{"formula": "InGaP2", "sg": "R-3m", "xc": "PBE", "conventional cell volume (hexagonal axes) [Å³]": 229.9, "number of atoms in the cell": 12}
{"formula": "CsZr₂I₉", "sg": "P2/c", "xc": "r2SCAN+rVV10", "volume of the unit cell (24 atoms) [Å³]": 999.6, "volume per atom [Å³]": 41.65}
{"formula": "ErCo2In3", "sg": "Cmcm", "xc": "PBE", "volume of the unit cell (Z = 4) [Å³]": 460.6, "volume per atom [Å³]": 19.19}
{"formula": "Mg₂Ru₃Ga₅", "sg": "C2/c", "xc": "r²SCAN", "unit cell volume (40 atoms) [Å³]": 617.6}
{"formula": "H2Cd2O3", "sg": "P-3m1", "xc": "PBEsol+D3(BJ)", "unit cell volume (7 atoms) [Å³]": 74.35}
{"formula": "InCuSn", "sg": "F4̄3m", "xc": "WC", "unit cell volume (Z = 4) [Å³]": 252.7}
{"formula": "V₂₀PtSi₄C₇", "sg": "Cmm2", "xc": "r²SCAN", "conventional cell volume [Å³]": 713.6, "number of atoms in the cell": 64}
{"formula": "ScInN₂", "sg": "Cm", "xc": "r²SCAN", "unit cell volume [Å³]": 238.6, "number of formula units Z": 4}
{"formula": "Y₃Co₁₁B₄", "sg": "P6/mmm", "xc": "r²SCAN", "conventional cell volume [Å³]": 212.4, "number of atoms in the cell": 18}
{"formula": "PbGeS2", "sg": "P4/mmm", "xc": "PET-OMat-S (machine-learned potential)", "cell volume V [Å³]": 95.88, "number of formula units Z": 1}
{"formula": "Ti₂Ta₄V", "sg": "P1̄", "xc": "r²SCAN", "volume of the conventional unit cell (7 atoms) [Å³]": 121.0}
{"formula": "SrRuS3", "sg": "Imma", "xc": "MACE-MPA-0 (machine-learned potential)", "remark": "doubtful: it relaxed to a cell whose proportions differ from the given one's by over 8%", "unit-cell volume [Å³]": 408.6, "number of formula units Z": 4}
{"formula": "Ba₄HfSn₃O₁₂", "sg": "R3̄m", "xc": "PBEsol", "unit cell volume (hexagonal axes) [Å³]": 899.6, "number of formula units Z": 3}
{"formula": "molybdenum trifluoride", "sg": "Cmmm", "xc": "HSE06", "conventional cell volume (16 atoms) [Å³]": 260.5}
{"formula": "LiSi2N3", "sg": "P31", "xc": "r²SCAN", "volume of the unit cell [Å³]": 694.1, "number of atoms in the cell": 72, "volume per atom [Å³]": 9.640}
{"formula": "ZrTaNbN", "sg": "P4mm", "xc": "SevenNet-l3i5 (machine-learned potential)", "cell volume V [Å³]": 125.9, "number of atoms in the cell": 8}
{"formula": "In2SSe2", "sg": "P-6m2", "xc": "MACE-MPA-0 (machine-learned potential)", "unit cell volume (5 atoms) [Å³]": 135.5}
{"formula": "chalcopyrite magnesium silicon phosphide", "xc": "LAK", "volume of the conventional unit cell (16 atoms) [Å³]": 336.3}
{"formula": "GeBiSe₃", "sg": "P3̄1m", "xc": "MACE-MPA-0+D3(BJ) (machine-learned potential)", "cell volume [Å³]": 270.6, "number of atoms in the cell": 10}
{"formula": "BaCo₂GeP", "sg": "I4mm", "xc": "r2SCAN+rVV10", "cell volume V (10 atoms) [Å³]": 183.3}
{"formula": "PtCoNiAl₃", "sg": "P4mm", "xc": "PBE", "unit-cell volume [Å³]": 76.79, "number of formula units Z": 1}
{"formula": "CsBr", "sg": "P63/mmc", "xc": "r²SCAN", "cell volume V [Å³]": 193.9, "number of atoms in the cell": 4}
{"formula": "Sc₁₂Co₆Sb", "sg": "Im3̄", "xc": "r²SCAN", "cell volume (Z = 2) [Å³]": 725.0}
{"formula": "Ti3WGe8", "sg": "Amm2", "xc": "SevenNet-0 (machine-learned potential)", "remark": "doubtful: it relaxed to a cell whose proportions differ from the given one's by over 8%", "volume of the unit cell [Å³]": 391.2, "number of formula units Z": 2}
{"formula": "Fe₃Co", "sg": "R3̄m", "xc": "EAM (force field)", "cell volume (hexagonal axes) [Å³]": 138.9, "number of formula units Z": 3}
{"formula": "Ac₂SeS₂", "sg": "Pnma", "xc": "r2SCAN+D4", "cell volume V (Z = 4) [Å³]": 569.6}
{"formula": "SnGe₃", "sg": "P6̄m2", "xc": "r2SCAN+rVV10", "conventional cell volume [Å³]": 205.0, "number of formula units Z": 2}
{"formula": "Ag5BiF8", "sg": "C2/m", "xc": "PBEsol", "cell volume V [Å³]": 450.4, "number of atoms in the cell": 28, "volume per atom [Å³]": 16.09}
{"formula": "Al₆Si₅", "sg": "R3̄c", "xc": "PET-OMat-S (machine-learned potential)", "volume of the unit cell (hexagonal axes) [Å³]": 1280, "number of atoms in the cell": 66}
{"formula": "La₄Ge₂N", "sg": "I4/mmm", "xc": "r²SCAN", "unit cell volume [Å³]": 388.4, "number of atoms in the cell": 14, "volume per atom [Å³]": 27.74}
{"formula": "TaV₂Ni₆Hg₃", "sg": "Cmmm", "xc": "r2SCAN+rVV10", "conventional cell volume (Z = 2) [Å³]": 332.3}
{"formula": "RhAl₈", "sg": "I4/mmm", "xc": "PBEsol", "volume of the unit cell (Z = 2) [Å³]": 276.7}